DFT results

HSE06+SOC predicts that holes in Ba4Ta2O9 (P63/m) (remark: The holes are so heavy that they may hop rather than move in bands, which the calculation assumes) has a maximum S²σ/τ at 300 K of 10 ×10¹⁰ W/(m K² s), a maximum S²σ/τ at 600 K of 11 ×10¹⁰ W/(m K² s) and a maximum S²σ/τ at 900 K of 12 ×10¹⁰ W/(m K² s).
r²SCAN+SOC gives p-type transport in Ca<sub>5</sub>Ge<sub>3</sub>O<sub>11</sub> (P-1, No. 2) (remark: The holes are so heavy that they may hop rather than move in bands, which the calculation assumes) a maximum S²σ/τ at 300 K of 5.4 ×10¹⁰ W/(m K² s), a maximum S²σ/τ at 600 K of 6.5 ×10¹⁰ W/(m K² s) and a maximum S²σ/τ at 900 K of 7.7 ×10¹⁰ W/(m K² s).
HSE06+SOC gives electron transport in Sc<sub>4</sub>OsCl<sub>4</sub> (C2/c, No. 15) a maximum S²σ/τ at 300 K of 12 ×10¹⁰ W/(m K² s).
r²SCAN+SOC gives electron transport in Cu<sub>3</sub>AsSe<sub>3</sub>S (Cm, No. 8) (remark: The undoped crystal's own electrons and holes change the coefficient by 10 μV/K or more up to 10²¹ per cm³ at 300 K, up to 10²¹ at 600 K and up to 10²¹ at 900 K, and the second set's often at heavier doping and lower temperature too. Those values, of which some even have their sign reversed, hang on the overlap, and on giving electrons and holes the same relaxation time. r2SCAN can close a real gap. HSE06 gives these bands no gap) a maximum S²σ/τ at 300 K of 0.063 ×10¹⁰ W/(m K² s) and a maximum S²σ/τ at 600 K of 0.055 ×10¹⁰ W/(m K² s).
HSE06+SOC gives electron transport in Mg(BH<sub>4</sub>)<sub>2</sub> (P4<sub>2</sub>nm, No. 102) a maximum S²σ/τ at 300 K of 3.3 ×10¹⁰ W/(m K² s), a maximum S²σ/τ at 600 K of 9.1 ×10¹⁰ W/(m K² s) and a maximum S²σ/τ at 900 K of 17 ×10¹⁰ W/(m K² s).
HSE06+SOC predicts that p-type transport in Zn<sub>2</sub>Si<sub>2</sub>AsP<sub>3</sub> (C2, No. 5) has a maximum S²σ/τ at 300 K of 14 ×10¹⁰ W/(m K² s), a maximum S²σ/τ at 600 K of 46 ×10¹⁰ W/(m K² s) and a maximum S²σ/τ at 900 K of 82 ×10¹⁰ W/(m K² s).
HSE06+SOC gives p-type transport in HfS<sub>2</sub> (R-3m, No. 166) a maximum S²σ/τ at 300 K of 14 ×10¹⁰ W/(m K² s), a maximum S²σ/τ at 600 K of 32 ×10¹⁰ W/(m K² s) and a maximum S²σ/τ at 900 K of 52 ×10¹⁰ W/(m K² s).
HSE06+SOC gives electron transport in YSe<sub>2</sub> (P2<sub>1</sub>/c, No. 14) a maximum S²σ/τ at 300 K of 3.0 ×10¹⁰ W/(m K² s), a maximum S²σ/τ at 600 K of 8.6 ×10¹⁰ W/(m K² s) and a maximum S²σ/τ at 900 K of 22 ×10¹⁰ W/(m K² s).
HSE06+SOC gives electrons in LaIrO3 (Pnma) a maximum S²σ/τ at 300 K of 16 ×10¹⁰ W/(m K² s), a maximum S²σ/τ at 600 K of 48 ×10¹⁰ W/(m K² s) and a maximum S²σ/τ at 900 K of 75 ×10¹⁰ W/(m K² s).
r²SCAN+SOC gives p-type transport in Bi<sub>3</sub>SbO<sub>7</sub> (P-1, No. 2) a maximum S²σ/τ at 300 K of 9.5 ×10¹⁰ W/(m K² s), a maximum S²σ/τ at 600 K of 11 ×10¹⁰ W/(m K² s) and a maximum S²σ/τ at 900 K of 12 ×10¹⁰ W/(m K² s).
r²SCAN+SOC predicts that p-type transport in CsV<sub>3</sub>O<sub>8</sub> (P2<sub>1</sub>/m, No. 11) (remark: The holes are so heavy that they may hop rather than move in bands, which the calculation assumes) has a maximum S²σ/τ at 300 K of 9.4 ×10¹⁰ W/(m K² s), a maximum S²σ/τ at 600 K of 12 ×10¹⁰ W/(m K² s) and a maximum S²σ/τ at 900 K of 13 ×10¹⁰ W/(m K² s).
HSE06+SOC predicts that electron transport in Hf<sub>3</sub>Pt<sub>4</sub>Bi<sub>2</sub>Sb<sub>2</sub> (I-42m, No. 121) has a maximum PF/τ at 300 K with a Seebeck coefficient of at least 100 μV/K in magnitude of 3.0 ×10¹⁰ W/(m K² s), a maximum PF/τ at 600 K with a Seebeck coefficient of at least 100 μV/K in magnitude of 7.6 ×10¹⁰ W/(m K² s) and a maximum PF/τ at 900 K with a Seebeck coefficient of at least 100 μV/K in magnitude of 18 ×10¹⁰ W/(m K² s).
HSE06+SOC gives electron transport in Be<sub>2</sub>Si<sub>2</sub>As<sub>3</sub>P (C2, No. 5) a maximum S²σ/τ at 300 K of 8.0 ×10¹⁰ W/(m K² s), a maximum S²σ/τ at 600 K of 28 ×10¹⁰ W/(m K² s) and a maximum S²σ/τ at 900 K of 57 ×10¹⁰ W/(m K² s).
HSE06+SOC gives electron transport in Mg<sub>2</sub>InVN<sub>4</sub> (Pmn2<sub>1</sub>, No. 31) a maximum S²σ/τ at 300 K of 17 ×10¹⁰ W/(m K² s), a maximum S²σ/τ at 600 K of 34 ×10¹⁰ W/(m K² s) and a maximum S²σ/τ at 900 K of 42 ×10¹⁰ W/(m K² s).
HSE06+SOC gives electron transport in CsNbN<sub>2</sub> (Fd-3m, No. 227) a maximum PF/τ at 600 K with a Seebeck coefficient of at least 100 μV/K in magnitude of 15 ×10¹⁰ W/(m K² s).
r²SCAN+SOC gives electron transport in Na<sub>2</sub>TiO<sub>3</sub> (C2/c, No. 15) a maximum S²σ/τ at 300 K of 9.5 ×10¹⁰ W/(m K² s), a maximum S²σ/τ at 600 K of 15 ×10¹⁰ W/(m K² s) and a maximum S²σ/τ at 900 K of 15 ×10¹⁰ W/(m K² s).